DyTi2Co2 (space group I4/mmm), -1.5% uniaxial strain along [100] / DFT-PBEsol (remark: doubtful) / uniaxial stress (tension positive): -2.115 GPa